Computed values

Task: estimate the DFT-r2SCAN result for NaCl-type ZrP.
Answer: unscreened intraband plasma energy 6.69 eV, energy of the lowest-lying plasmon 18.87 eV, quasi-static Q_LSPR (−ε_1/ε_2) at 633 nm 0.07, absorptance averaged over the solar spectrum in the opaque limit 40 %, T_vis of a 10 nm film 44 % and mean imaginary part of the interband dielectric function from 800 to 2500 nm 14

Q: What does DFT-r2SCAN give for SrB4S7 [#31]?
A: The average Bader volume per Sr atom is 18.9 Å3, the average Bader volume per B atom is 3.7 Å3 and the average Bader volume per S atom is 22.9 Å3.

Q: What does DFT-r2SCAN give for Ti2Au [I4/mcm]?
A: The density ρ is 9.212 g/cm3, the mean nearest-neighbour (NN) spacing is 2.659 Å, the cell length a is 6.368 Å, the c-axis length is 5.205 Å and the average nearest-neighbor distance at the 15-coordinate Ti site is 3.111 Å.

Task: estimate the DFT-r2SCAN result for Ca2InS4 [P-1].
Answer: m*_DOS (electrons) 2.0 m_e, N_c at 300 K 7.1e+19 cm^-3, energy difference between the first and second conduction bands 0.02 eV, hole effective mass 7.6 m_e, valence-band density-of-states effective mass 11 m_e and effective density of states at the valence band edge at 300 K 8.9e+20 cm^-3

Q: What does SOGGA give for a (100) film of Cs2MoOF5 (about 10 Å thick ({110} on the underlying cubic axes), with Br for the outermost F)?
A: The largest on-site spin moment is 0.849 μ_B.

Task: estimate the DFT-r2SCAN result for BaSr8Ca18O27 [#166].
Answer: density ρ 4.08 g/cm3, decomposition energy ΔE_d (compound minus competing phases) 35 meV/atom and crystal binding energy relative to isolated atoms 5.51 eV per atom

Task: estimate the GW (G₀W₀@r²SCAN) result for MgNb2S4 [#58].
Answer: computed electronic band gap 0.97 eV

Q: What does r²SCAN+rVV10 give for a random solid solution of W0.744Te0.256S2 [#160]?
A: The formation energy per atom is -0.47 eV per atom.

Task: estimate the r²SCAN+rVV10 result for HgCdSe2 [I-42d].
Answer: splitting of the top two valence bands 0.00 eV

Task: estimate the r²SCAN+rVV10 result for Cs5As2Br2 [#64].
Answer: 5p orbital population per Cs atom (occupied states) 6.0, band center ε_5p − E_VBM of occupied Cs states -9.94 eV, 4s orbital population per As atom (occupied states) 1.8, band center ε_4s − E_VBM of occupied As states -9.81 eV, 4p orbital population per As atom (occupied states) 4.2 and band center ε_4p − E_VBM of occupied As states -1.61 eV

Q: What does r²SCAN+rVV10 give for CrCo2 [#63]?
A: The volume is 10.2 Å³/atom.

Task: estimate the DFT-PBEsol result for a 2D sheet of ordered Hf0.5Zr0.5SSe.
Answer: ionization potential 5.71 eV

Task: estimate the r²SCAN+rVV10 result for Cs2Rb2OCl2 [#139].
Answer: hole eff. mass (ab plane) 0.94 m_e

Task: estimate the DFT-r2SCAN result for LaTiNbO6 [Pna21].
Answer: E_above_hull 0.0 meV/atom, crystal binding energy relative to isolated atoms 6.96 eV per atom and density ρ 5.50 g/cm3

Q: What does r²SCAN+U give for Sr3YCrO6 [#167]?
A: The pressure coefficient of the band gap dE_g/dP is -10.2 meV/GPa, the computed volumetric deformation potential of the energy gap is 1.17 eV, the computed hydrostatic deformation potential of the lowest direct gap (dE/d ln V) is 1.11 eV, the volume scaling exponent of the magnetic moment is 0.11 and the bulk modulus (K) is 115 GPa.

Q: What does DFT-r2SCAN give for Ca2FeTaO6 [#11]?
A: The density ρ is 5.85 g/cm3, the decomposition energy ΔE_d (compound minus competing phases) is 13 meV/atom and the crystal binding energy relative to isolated atoms is 6.31 eV per atom.

Q: What does CHGNet 0.3.0 (machine-learned potential) give for SrGeNb2O8 [#12]?
A: The softest optical mode frequency at q = 0 (negative if unstable) is -53.33 cm-1.

Q: What does r²SCAN+rVV10 give for C20H20Br4I2N4 [#2]?
A: The formation energy per atom is 0.02 eV per atom.

Task: estimate the r²SCAN with HSE06 band edges result for N on Zn's site in Zn2TaN3 [Cmc21] (in equilibrium with the phases into which the crystal would decompose).
Answer: energy of formation for net charge -3 with the electron chemical potential at the VBM 13.50 eV

Task: estimate the DFT-r2SCAN result for Cu8AgAl4 [#25].
Answer: formation energy per atom -0.11 eV per atom

Q: What does DFT-r2SCAN give for aluminum on the silicon site next to carbon on the nitrogen site in β-Si3N4?
A: The donor level (0/+1) above E_v is -0.28 eV, the acceptor level (-1/0) above E_v is 1.12 eV and the double acceptor level (-2/-1) above E_v is 2.42 eV.

Q: What does DFT-r2SCAN give for Y2Zr2O7 [#2]?
A: The static dielectric constant is 18.5.

Task: estimate the DFT-r2SCAN result for Mn2Zn [#63].
Answer: N_3d(E_F) of Mn in states/(eV·Mn atom) 0.59 and N_3d(E_F) of Zn in states/(eV·Zn atom) 0.015

Q: What does r²SCAN+U give for CaMgNp2O8 [#65]?
A: The 6d orbital population per Np atom (occupied states) is 1.6, the band center ε_6d − E_VBM of occupied Np states is -3.45 eV, the 5f orbital population per Np atom (occupied states) is 3.5, the band center ε_5f − E_VBM of occupied Np states is -1.62 eV, the 2p orbital population per O atom (occupied states) is 4.7 and the band center ε_2p − E_VBM of occupied O states is -2.38 eV.